Boltzmann equation in PET-MAD, on a structure that the potential relaxed and DFT didn't gives sodium cuprate(III) (C2/m) (temperature: 300) an average phonon thermal conductivity at 300 K from Boltzmann transport with an ML potential of 17.20 W m-1 K-1, a largest principal value of the lattice thermal conductivity tensor at 300 K (machine learning interatomic potential, phonon BTE) of 36.23 W m-1 K-1, a LTC in the most thermally resistive direction at 300 K from the phonon Boltzmann equation with MLIP force constants of 5.42 W m-1 K-1, a κ<sub>L</sub> anisotropy (max/min) at 300 K from the phonon BTE with an ML potential of 6.69, a MLIP-BTE average κ<sub>lat</sub> at 300 K with no isotope scattering of 17.33 W m-1 K-1 and a mode-averaged relative phonon linewidth ⟨Γ/ω⟩ (MLFF + BTE, 300 K) of 2.05 %. Boltzmann equation in PET-MAD, on a structure that the potential relaxed and DFT didn't predicts that In5SnSb3Te (P1) (temperature: 300, grain: 20) (remark: without scattering by electrons) has an average phonon thermal conductivity at 300 K from Boltzmann transport with an ML potential of 6.56 W m-1 K-1, a largest principal value of the lattice thermal conductivity tensor at 300 K (machine learning interatomic potential, phonon BTE) of 6.80 W m-1 K-1, a LTC in the most thermally resistive direction at 300 K from the phonon Boltzmann equation with MLIP force constants of 6.42 W m-1 K-1, a κ<sub>L</sub> anisotropy (max/min) at 300 K from the phonon BTE with an ML potential of 1.06, a MLIP-BTE average κ<sub>lat</sub> at 300 K with no isotope scattering of 6.59 W m-1 K-1 and a 300 K lattice thermal conductivity (LTC) along a from the Peierls–Boltzmann equation using a machine-learned potential of 6.53 W m-1 K-1. Boltzmann equation in PET-MAD, on a structure that the potential relaxed and DFT didn't gives Y<sub>2</sub>Pb<sub>2</sub>O<sub>7</sub> (Fd-3m) (temperature: 300, grain: 50) an average phonon thermal conductivity at 300 K from Boltzmann transport with an ML potential of 4.50 W m-1 K-1, a largest principal value of the lattice thermal conductivity tensor at 300 K (machine learning interatomic potential, phonon BTE) of 4.50 W m-1 K-1, a LTC in the most thermally resistive direction at 300 K from the phonon Boltzmann equation with MLIP force constants of 4.50 W m-1 K-1, a κ<sub>L</sub> anisotropy (max/min) at 300 K from the phonon BTE with an ML potential of 1.00, a MLIP-BTE average κ<sub>lat</sub> at 300 K with no isotope scattering of 4.50 W m-1 K-1 and a mode-averaged relative phonon linewidth ⟨Γ/ω⟩ (MLFF + BTE, 300 K) of 3.64 %.